CrCu2Pd (Fm-3m) was studied in RPA@PBEsol (remark: not the ground state; doubtful: it includes the strain energy of another functional's geometry), where its formation energy equals 0.1 eV per atom.
Within r2SCAN meta-GGA, CaMgRuH6 (F-43m) is found to have an electron density of states mass of 1.5 m_e, an effective density of conduction states at 300 K of 4.6e+19 per cm³, a distance to the next conduction band of 2.21 eV, a hole mass of 7.7 m_e, a hole density of states mass of 31 m_e and an effective density of valence states at 300 K of 4.3e+21 per cm³.
Gd2Mo2O7 (I41/a) was studied in r²SCAN+U, where its formation energy equals -2.9 eV per atom.
Within r2SCAN meta-GGA, KCu6Cl12 (R-3) is found to have a magnon bandwidth of 94 meV.
Within r2SCAN meta-GGA, HgTaPd (P4/nmm) (on the lattice of HgHfPd) is found to have a density of states within about 0.2 eV of the Fermi level of 0.719 states/eV per atom.
N-type carriers in Cd4ZnO5 (R3m) was studied in HSE06 + SOC, where its highest power factor over relaxation time (300 K) equals 1.6 ×10¹⁰ W/(m K² s), its highest power factor over relaxation time (600 K) equals 4.5 ×10¹⁰ W/(m K² s) and its highest power factor over relaxation time (900 K) equals 8.1 ×10¹⁰ W/(m K² s).
Within r²SCAN+rVV10, Rb4NaTl3Br8 (R-3m) is found to have an electron density of states mass of 0.55 m_e, an effective density of conduction states at 300 K of 1e+19 per cm³, a distance to the next conduction band of 0.61 eV, a hole mass of 3.1 m_e, a hole density of states mass of 8.8 m_e and an effective density of valence states at 300 K of 6.6e+20 per cm³.
Within r2SCAN meta-GGA, Zr2Ni2As3 (C2/m) is found to have an electrons per atom (filled shells, As 4p) of 3.8 and a band centre from the Fermi level (filled shells, As 4p) of -4.14 eV.
amorphous 58.2SiO2–23.4Al2O3–18.4Y2O3 (mol%) was studied in a learned potential, where its density equals 3.272 g/cm³, its number density equals 75.279 atoms/nm³ and its mean coordination of the cations equals 4.775.
La2OSeF2 (P63/m) (temperature: 300 K) was studied in r2SCAN meta-GGA, where its frequency below which heat is carried (50%) equals 54 cm-1 and its frequency below which heat is carried (90%) equals 128 cm-1.
Y3HfGa12 (P4/mmm) was studied in r2SCAN meta-GGA, where its width of hyperbolic range equals 0.00 eV and its mean interband ε2 from 800 to 2500 nm equals 43.
Within r2SCAN meta-GGA, α-NaCuPO4 is found to have a gap slope with pressure of -11.5 meV/GPa, a theoretical gap slope with log volume of 0.51 eV, a theoretical least direct gap slope with log volume of 0.60 eV, a log moment slope with log volume of -0.04 and a hydrostatic bulk modulus of 44.9 GPa.